DFT results

We ran DFT (PBEsol) on Sr<sub>2</sub>HfZrO<sub>6</sub> (P4/mbm, #127) and found that its conventional cell volume is 271.8 Å³ and its number of formula units Z is 2.

We ran DFT (PBEsol) on LaTi<sub>2</sub>Ga<sub>4</sub> (I4/mmm, #139) and found that its conventional cell volume (14 atoms) is 253.0 Å³.

When Sn<sub>3</sub>Ge<sub>8</sub>Si<sub>3</sub> (Cm, #8) is calculated with DFT (PBE), the conventional cell volume is 713.0 Å³ and the number of atoms in the cell is 28.

When Pt<sub>2</sub>Ge<sub>2</sub>TeSe (P2<sub>1</sub>, #4) is calculated with r2SCAN meta-GGA, the conventional cell volume (12 atoms) is 236.6 Å³.

We ran DFT (PBEsol) on TaN (P-62m) and found that its conventional cell volume (6 atoms) is 67.45 Å³.

We ran MACE-MPA-0 (machine-learned potential) on CoNiSi<sub>2</sub> (Pmc2<sub>1</sub>, #26) and found that its conventional cell volume is 94.87 Å³ and its number of formula units Z is 2.

When U<sub>2</sub>Pu<sub>3</sub>Nb<sub>2</sub>O<sub>12</sub> (C2/m, #12) is calculated with r2SCAN meta-GGA, the conventional cell volume is 552.1 Å³ and the number of formula units Z is 2.

When Cs<sub>5</sub>HoTe<sub>4</sub> (Pmmn, #59) is calculated with DFT (PBE), the conventional cell volume is 1221 Å³ and the number of atoms in the cell is 20.

When Pd<sub>4</sub>Pt<sub>4</sub>Al (I4/mmm, #139) is calculated with r2SCAN meta-GGA, the conventional cell volume is 267.8 Å³ and the number of formula units Z is 2.

When diamond cubic Si (Fd-3m) is calculated with r2SCAN meta-GGA, the conventional cell volume (8 atoms) is 161.8 Å³.

When La2AgC (R-3m) is calculated with MACE-MPA-0 (machine-learned potential), the conventional cell volume (hexagonal axes, Z = 3) is 299.4 Å³ and the volume per atom is 24.95 Å³.

When Ce<sub>4</sub>AuAgCu<sub>2</sub> (Pmmm, #47) is calculated with DFT (PBE), the conventional cell volume is 177.2 Å³ and the number of atoms in the cell is 8.